Calculated properties

## PdPtZn2 (P4/mmm)
r²SCAN results
volume of the conventional unit cell (4 atoms): 56.08 Å³

## rocksalt strontia (Fm-3m)
r²SCAN results
volume of the conventional unit cell: 137.4 Å³
number of atoms in the cell: 8

## Ta4Rh3Au5 (Cm)
DFT-LDA results
volume of the conventional unit cell (Z = 2): 380.4 Å³
volume per atom: 15.85 Å³

## YZr3 (P-6m2)
HISS+SOC results
volume of the conventional unit cell (Z = 1): 103.0 Å³